{"formula": "Co1 Ir1 V6", "sg": "Pm3̄, cubic", "xc": "DFT-r2SCAN", "Bader volume averaged over V sites [Å^3]": 10.8, "Bader volume averaged over Co sites [Å^3]": 16.4, "Bader volume averaged over Ir sites [Å^3]": 22.2}